compound	symmetry	case	method	room-temperature width of the acceptor's emission band [eV]	defect's Huang-Rhys factor
AsI3	R-3	Ge on As's site	the study of a defect (r²SCAN+rVV10, along one configuration coordinate)	0.33	22.1